r²SCAN run on KO [No. 187] finished: calculated VBM–CBM gap = 2.46 eV
PBE0 run on BaLu2O4 [No. 63] finished: calculated VBM–CBM gap = 5.16 eV
HSE run on SrCuHgF6 [No. 5] finished: calculated VBM–CBM gap = 4.25 eV
HSE run on Cs3PmSb2O6 [No. 164] (remark: 4f levels left out) finished: calculated VBM–CBM gap = 3.93 eV
HSE run on SrTi3O7 [No. 11], -2% uniaxial strain along [100] finished: calculated VBM–CBM gap = 3.98 eV
HSE run on NaH3Se2O6 [No. 14] finished: calculated VBM–CBM gap = 5.81 eV; vs experiment: optical gap = 4.95 eV (α, single crystal, 293 K, optical absorption edge)
HSE run on LiMnO(PO4) [No. 2] finished: calculated VBM–CBM gap = 2.75 eV
DD-r²SCANH with spin-orbit coupling run on SrZrO3 [No. 62] finished: calculated VBM–CBM gap = 6.34 eV
HSE run on MnSiPO [No. 26] finished: calculated VBM–CBM gap = 0.46 eV
GW (G0W0@r²SCAN) run on C4H8N2S2 [C2/c] finished: calculated VBM–CBM gap = 6.10 eV
HSE run on FePa2S6 [No. 14] finished: calculated VBM–CBM gap = 1.27 eV
HSE run on RbK2CeCl6 [No. 14] finished: calculated VBM–CBM gap = 4.87 eV
r²SCAN run on La8Co4In [C2/m] finished: calculated VBM–CBM gap = 0.00 eV
GW (G0W0@r²SCAN) run on ordered Cd0.2Zn0.8Te0.8Se0.2 [No. 44] finished: calculated VBM–CBM gap = 2.25 eV
GLLB-SC run on B3N2P [No. 44], -0.5% biaxial strain in the (100) plane finished: calculated VBM–CBM gap = 1.31 eV
r²SCAN run on CaLaPd5Si2 [No. 123] finished: calculated VBM–CBM gap = 0.00 eV
AM05 run on Cd5Zn2Se7 [R3m], +1.5% biaxial strain in the (0001) plane finished: calculated VBM–CBM gap = 0.70 eV
MS0 run on ordered Si0.5Ge0.5C [No. 156], at 4 GPa finished: calculated VBM–CBM gap = 2.10 eV
HSE run on ordered In0.4Al0.6P0.8Sb0.2 [No. 160], -1% biaxial strain in the (11-20) plane finished: calculated VBM–CBM gap = 1.16 eV
HSE run on Li8Nb2O9 [P-1] finished: calculated VBM–CBM gap = 4.94 eV
G0W0 with spin-orbit coupling run on ordered CdTe0.25Se0.75 [No. 121] finished: calculated VBM–CBM gap = 1.50 eV
r²SCAN+rVV10 run on K3Ga2As2 [Immm] finished: calculated VBM–CBM gap = 0.00 eV
HSE run on C10H10Br4Cl2CuN2 [C2/c] finished: calculated VBM–CBM gap = 2.23 eV
vdW-DF2 run on scheelite LiYF4 finished: calculated VBM–CBM gap = 7.66 eV; vs experiment: band gap = 10.48 eV
GW (G0W0@r²SCAN) run on ordered CaGe0.5Si0.5N2 [No. 82] finished: calculated VBM–CBM gap = 5.40 eV
GGA-PBEsol run on chalcopyrite MgGeSb2 finished: calculated VBM–CBM gap = 0.30 eV
r²SCAN run on Mo6Fe7 [R-3m] finished: calculated VBM–CBM gap = 0.00 eV
HSE run on Fe7Al2 [P-3m1], at 9 GPa finished: calculated VBM–CBM gap = 0.00 eV
HSE run on (100) FePd8 surface [No. 139], 8.2 Å film finished: calculated VBM–CBM gap = 0.00 eV
HSE run on Cu2ZnSnTe2Se2 [No. 5] finished: calculated VBM–CBM gap = 0.67 eV
HSE12s run on Y3Sc2Al2N7 [No. 139] finished: calculated VBM–CBM gap = 1.24 eV
r²SCAN run on Ca4SnN4 [No. 2] finished: calculated VBM–CBM gap = 1.61 eV